First-principles data

DFT-PBEsol predicts that tetragonal V2In [I4/mmm] (-1% biaxial strain parallel to (001)) has a lowest optical-branch frequency at the BZ center (negative for an imaginary mode) of 164.6 1/cm.
DFT-PBEsol gives tetragonal Zn4Cu [I4/mmm] (with the lattice vectors of Pt4Cu) a lowest optical-branch frequency at the BZ center (negative for an imaginary mode) of 51.37 1/cm.
hybrid DFT (HSE06) predicts that cubic Ca4Sc6O13 [I-43m] has a lowest optical-branch frequency at the BZ center (negative for an imaginary mode) of 59.49 1/cm.
DFT (r2SCAN) predicts that tetragonal FeCo2PdN [P4/mmm] (+3.38% shear deformation between [110] and [001]) has a lowest optical-branch frequency at the BZ center (negative for an imaginary mode) of 152.6 1/cm.
SevenNet-0 (machine-learned potential) predicts that cubic NbNi7 [Fm-3m] has a lowest optical-branch frequency at the BZ center (negative for an imaginary mode) of 95.97 1/cm.
PET-OMat-S (machine-learned potential) gives tetragonal VTl2F4 [I4/mmm] a lowest optical-branch frequency at the BZ center (negative for an imaginary mode) of 32.10 1/cm.
MACE-MPA-0 (machine-learned potential) predicts that rhombohedral Ba2AuN [R-3m] has a lowest optical-branch frequency at the BZ center (negative for an imaginary mode) of 53.54 1/cm.
DFT (r2SCAN) predicts that rhombohedral Ag2SiTeO6 [R3] has a lowest optical-branch frequency at the BZ center (negative for an imaginary mode) of 79.34 1/cm.
hybrid DFT (HSE06) gives tetragonal La2Ru2GeSi [P4mm] (under an applied pressure of 4 GPa) a lowest optical-branch frequency at the BZ center (negative for an imaginary mode) of 104.3 1/cm.
DFT (r2SCAN) gives hexagonal CaHOBr [P63mc] a lowest optical-branch frequency at the BZ center (negative for an imaginary mode) of 53.21 1/cm.
PET-OMat-S (machine-learned potential) predicts that tetragonal Ag2HgSiS4 [I-42m] has a lowest optical-branch frequency at the BZ center (negative for an imaginary mode) of 30.96 1/cm.
PET-OMat-S (machine-learned potential) predicts that hexagonal Na3Sr3AsSb2 [P-62m] has a lowest optical-branch frequency at the BZ center (negative for an imaginary mode) of 79.65 1/cm.
PET-OMat-S (machine-learned potential) gives hexagonal TiNiSb [P63mc] a lowest optical-branch frequency at the BZ center (negative for an imaginary mode) of 98.65 1/cm.
DFT-PBEsol gives orthorhombic Hg3S2Se [Cmc21] a lowest optical-branch frequency at the BZ center (negative for an imaginary mode) of 22.55 1/cm.
DFT (r2SCAN) gives orthorhombic Fr2Cs6Te3Se [Fmm2] a lowest optical-branch frequency at the BZ center (negative for an imaginary mode) of 29.97 1/cm, an ε∞ (isotropic average) of 3.367 and a long-wavelength index of refraction (isotropic average) of 1.835.
DFT-PBEsol predicts that In2Ga2AlSb5 [I-4m2] has a lowest optical-branch frequency at the BZ center (negative for an imaginary mode) of 35.48 1/cm.
rVV10 predicts that monoclinic Cl (chlorine) [P21/c] has a lowest optical-branch frequency at the BZ center (negative for an imaginary mode) of 63.73 1/cm.
SevenNet-l3i5 (machine-learned potential) predicts that orthorhombic Li3CoO4 [Cmmm] (with the lattice vectors of Li3IrO4) has a lowest optical-branch frequency at the BZ center (negative for an imaginary mode) of -100.1 1/cm.
DFT-PBEsol gives tetragonal LaY2In [P4/mmm] a lowest optical-branch frequency at the BZ center (negative for an imaginary mode) of 76.63 1/cm.
SevenNet-l3i5 (machine-learned potential) gives Ta3W2Ru [P4/mmm] a lowest optical-branch frequency at the BZ center (negative for an imaginary mode) of 49.01 1/cm.
DFT-PBEsol gives SbB4N5 [I-4] (remark: doubtful) a lowest optical-branch frequency at the BZ center (negative for an imaginary mode) of 125.9 1/cm.
HSE12 predicts that monoclinic Cd4SnGeO8 [C2/m] has a lowest optical-branch frequency at the BZ center (negative for an imaginary mode) of 66.71 1/cm.
DFT-PBEsol predicts that rhombohedral B7P2Bi3Sb2 [R3m] (under an applied pressure of 5 GPa) has a lowest optical-branch frequency at the BZ center (negative for an imaginary mode) of 41.07 1/cm.
SevenNet-0 (machine-learned potential) gives orthorhombic MnFe5Pt6 [Cmmm] (remark: not the ground state) a lowest optical-branch frequency at the BZ center (negative for an imaginary mode) of -60.72 1/cm.
DFT (LDA) gives CMo2 [P-3m1] a lowest optical-branch frequency at the BZ center (negative for an imaginary mode) of 201.4 1/cm.
rVV10 predicts that C10H24N2NiO6 [C2] (at 3 GPa) has a lowest optical-branch frequency at the BZ center (negative for an imaginary mode) of -35.20 1/cm.
hybrid DFT (HSE06) gives cubic ScCu2In [Fm-3m] (with the lattice vectors of GdCu2In) a lowest optical-branch frequency at the BZ center (negative for an imaginary mode) of 83.58 1/cm.
HISS predicts that trigonal NaCaLaF6 [P3] has a lowest optical-branch frequency at the BZ center (negative for an imaginary mode) of 94.84 1/cm.
DFT-PBEsol gives tetragonal Mn4RhAu3 [I4/mmm] (remark: not the ground state) a lowest optical-branch frequency at the BZ center (negative for an imaginary mode) of -37.62 1/cm.
PET-MAD-S 1.6 (machine-learned potential) gives orthorhombic K8NaLi3Sb4 [Imm2] a lowest optical-branch frequency at the BZ center (negative for an imaginary mode) of 44.72 1/cm.
DFT-PBEsol predicts that trigonal Ge2Sn4Se5Te [P3m1] (-1% biaxial strain parallel to (11-20)) has a lowest optical-branch frequency at the BZ center (negative for an imaginary mode) of 22.50 1/cm.
DFT (r2SCAN) predicts that rhombohedral NbMoCN [R3m] (with the lattice vectors of NbZrCN) has a lowest optical-branch frequency at the BZ center (negative for an imaginary mode) of 121.7 1/cm.